DFT results

When Ba6BiSb2Br3 (C2/m) is calculated with rev-vdW-DF2 (remark: doubtful: it includes the strain energy of another functional's geometry), the excess enthalpy over a mechanical mixture of R-3m Ba2SbBr and R-3m Ba2BiBr is 0.434 meV/atom.